Q: What does r²SCAN give for Pd3Cu2Ag in P4/mmm?
A: The phonon energy ħω below which 50% of the resistivity ρ(77 K) arises is 10 meV.

Task: estimate the PBEsol+SOC result for TaMoN in P4/nmm.
Answer: phonon energy ħω below which 50% of the resistivity ρ(77 K) arises 15 meV